Simulation summary

Formula & Symmetry & Method & Result \\
\hline
TiFe₂Al & P4/mmm, no. 123 & rVV10 & conventional cell volume 49.83 Å³; number of formula units Z 1 \\
Na3SbSeS3 & R3m & DFT (r2SCAN) & conventional cell volume (hexagonal axes, Z = 3) 576.9 Å³ \\
NaAl(CO3)(OH)2 & Imma & DFT (r2SCAN) & conventional cell volume (Z = 4) 389.6 Å³; volume per atom 9.740 Å³ \\
TiMo₂ & P3̄m1, no. 164 & MACE-MPA-0 (machine-learned potential) & conventional cell volume (Z = 1) 47.52 Å³ \\
Heusler TaCo₂Ga & - & PET-OMat-S (machine-learned potential) & conventional cell volume 210.7 Å³; number of atoms in the cell 16 \\
Na₂InGa & F4̄3m, no. 216 & SevenNet-l3i5 (machine-learned potential) & conventional cell volume 380.2 Å³; number of formula units Z 4 \\
RbCuS & Cmcm, no. 63 & r²SCAN+rVV10 & conventional cell volume 383.5 Å³; number of formula units Z 4 \\
In4Al3P7 & R3m & DFT-PBEsol & conventional cell volume (hexagonal axes) 973.7 Å³; number of atoms in the cell 42; volume per atom 23.18 Å³ \\
lithium tetrafluoroaurate & I4/mcm, no. 140 & DFT (LDA) & conventional cell volume (Z = 4) 271.1 Å³; volume per atom 11.30 Å³ \\
Heusler Ru₂MnGa & Fm3̄m, no. 225 & LAK & conventional cell volume 222.6 Å³; number of atoms in the cell 16 \\
InGaB₂P₄ & P1, no. 1 & MACE-MPA-0+D3(BJ) (machine-learned potential) & conventional cell volume 128.6 Å³; number of formula units Z 1 \\
Ni₃Co & P6₃/mmc, no. 194 & EAM (force field) & conventional cell volume (Z = 2) 88.09 Å³ \\
Ti3PdPt2Ge2Si & Amm2 & PET-OMat-S (machine-learned potential) & conventional cell volume 280.1 Å³; number of formula units Z 2 \\
Cr₇C₅ & Cmcm, no. 63 & DFT (r2SCAN) & conventional cell volume 457.9 Å³; number of atoms in the cell 48 \\
PbHgSe₂ & R3̄m, no. 166 & DFT-PBEsol & conventional cell volume (hexagonal axes) 305.1 Å³; number of atoms in the cell 12 \\
KBiO3 & R-3c & DFT-PBE & conventional cell volume (hexagonal axes, Z = 6) 463.2 Å³; volume per atom 15.44 Å³ \\